DFT results

Formula	Space group	Functional	Result
tetragonal BiCu₃Se₄	I4̄2m, tetragonal	r2SCAN	cell volume 373.1 Å³; number of formula units Z 2; volume per atom 23.32 Å³
tetragonal HfTiO₄	P4̄m2, tetragonal	PBE	volume of the unit cell (6 atoms) 64.16 Å³
monoclinic Cd₂Sn₂As₂BiSb	C2, monoclinic	PBEsol	conventional cell volume (Z = 2) 505.1 Å³
monoclinic Pb₂UO₅	P2/c, monoclinic	HSE06+D3	unit cell volume (64 atoms) 1069 Å³
orthorhombic Pr₄FeSn₈	Pmm2, orthorhombic	r2SCAN	unit cell volume 356.2 Å³; number of atoms in the cell 13
tetragonal Li₂HgBr₄	I4̄2m, tetragonal	r²SCAN+D4	conventional cell volume 399.1 Å³; number of formula units Z 2
tetragonal Co₃AgNi₄	P4/mmm, tetragonal	PBEsol	volume of the unit cell (8 atoms) 89.54 Å³
monoclinic CuP₂	P2₁/c, monoclinic	r²SCAN+rVV10	unit cell volume (Z = 4) 189.7 Å³
monoclinic PtNb₂S₄Se₂	C2/m, monoclinic	r²SCAN+D3(BJ)	cell volume 362.6 Å³; number of formula units Z 2
orthorhombic YNiGa₂	Cmcm, orthorhombic	r2SCAN	volume of the unit cell (16 atoms) 274.1 Å³
Cd4As2S	P3m1	MACE-MPA-0 (machine-learned potential)	cell volume (Z = 1) 214.2 Å³; volume per atom 30.59 Å³
monoclinic Mg₃Se₂Te	Cm, monoclinic	r2SCAN	unit cell volume 342.6 Å³; number of atoms in the cell 12
trigonal Ga₅BN₆	P3m1, trigonal	r²SCAN+SOC	conventional cell volume (12 atoms) 126.0 Å³
triclinic In₂Al	P1̄, triclinic	r2SCAN	volume of the conventional unit cell 1668 Å³; number of atoms in the cell 72
hexagonal SbBN₂	P6̄m2, hexagonal	rVV10	unit cell volume 50.33 Å³; number of formula units Z 1
hexagonal TaC	P6₃/mmc, hexagonal	PBEsol	cell volume (Z = 2) 51.63 Å³
wurtzite GaAs	P63mc	LDA	cell volume V 89.50 Å³; number of formula units Z 2
orthorhombic AuP	Imma, orthorhombic	HSE06	conventional cell volume 198.4 Å³; number of formula units Z 4; volume per atom 24.80 Å³
trigonal KNaAsH	P3m1, trigonal	BLYP	unit cell volume (4 atoms) 106.6 Å³
monoclinic TlCl₂Br	Cm, monoclinic	SevenNet-l3i5+D3(BJ) (machine-learned potential)	unit cell volume (Z = 4) 480.2 Å³
cubic ScTi₃N₄	Pm3̄m, cubic	r²SCAN+rVV10	unit-cell volume 78.72 Å³; number of atoms in the cell 8; volume per atom 9.840 Å³
cubic Tm₄Ir₇Ge₆	Im3̄m, cubic	r2SCAN	unit cell volume (Z = 2) 569.5 Å³
rhombohedral LiAg₃O₂	R3̄m, rhombohedral	r²SCAN+D3(BJ)-ATM	conventional cell volume (hexagonal axes, 18 atoms) 287.7 Å³
tetragonal Pb₂HfSnO₆	P4/mmm, tetragonal	SevenNet-l3i5 (machine-learned potential)	volume of the conventional unit cell (Z = 1) 141.9 Å³